Calculated properties

Co2 Pt1 (P-3m1); DFT-LDA; magnetic moment 3.63 μB/formula unit
Ni3 Pd3 Pt2 (Immm); r2SCAN meta-GGA; magnetic moment 4.45 μB/formula unit
TbMoFe11 (Imm2); r2SCAN meta-GGA (remark: 4f moments left out); magnetic moment 26.05 μB/formula unit
Fe1 Ge2 La1 O7 (C2); r2SCAN meta-GGA; magnetic moment 0.00 μB/formula unit
Cs1 La1 Mg1 Te3 (Cmcm); r2SCAN+rVV10; magnetic moment 0.00 μB/formula unit
CuV4O11 (Cm); r2SCAN+U (remark: the magnetic order is undecided); magnetic moment 1.00 μB/formula unit
V₂GaN MAX phase; DFT (PBEsol); magnetic moment 0.00 μB/formula unit
Ni3 Pt2 (C2/m); DFT (PBE) (remark: another spin order may be lower); magnetic moment 2.83 μB/formula unit
L10 CrPt; r2SCAN meta-GGA; magnetic moment 0.00 μB/formula unit
Fe2 Ni1 Pt1 (P2/m); optB88-vdW (remark: another spin order may be lower); magnetic moment 6.32 μB/formula unit
Al2 Co2 Si1 (P-3m1); r2SCAN meta-GGA; magnetic moment 0.00 μB/formula unit
Co1 Mn2 Sn1 (F-43m); DFT-LDA (remark: other calculations of this phase find no net moment); magnetic moment 6.84 μB/formula unit
RbEuAsSe3 (P21/c); r2SCAN+rVV10 (remark: the magnetic order is undecided); magnetic moment 7.00 μB/formula unit
Pd3 Rh1 (I4/mmm); HSE06 hybrid DFT; magnetic moment 2.82 μB/formula unit
Co1 Pt3 (R-3m); HSE06 hybrid DFT; magnetic moment 2.92 μB/formula unit
Mn₂SiSe₄ olivine; r2SCAN meta-GGA; magnetic moment 0.00 μB/formula unit
Al1 Gd3 S6 (Cmc2₁); r2SCAN meta-GGA; magnetic moment 0.00 μB/formula unit
Fe1 Mn4 Pt3 (Pmmm); DFT (PBEsol) (remark: another spin order may be lower); magnetic moment 16.65 μB/formula unit
Eu1 Hf1 O6 Sr1 Zr1 (F-43m); r2SCAN meta-GGA (remark: another spin order may be lower); magnetic moment 7.0 μB/formula unit
Al2 Cu1 Li6 (R-3m); r2SCAN meta-GGA; magnetic moment 0.00 μB/formula unit
As2 Ga1 K2 Na1 (Ibam); r2SCANh; magnetic moment 0.00 μB/formula unit
Ni2 Pd3 (I4/mmm); r2SCAN meta-GGA (remark: the magnetic order is undecided); magnetic moment 2.22 μB/formula unit
Fe6 Li3 O10 (P1); r2SCAN+U; magnetic moment 21.00 μB/formula unit
Mn1 O3 V1 (R3c); LAK (remark: other calculations of this phase find no net moment); magnetic moment 6.0 μB/formula unit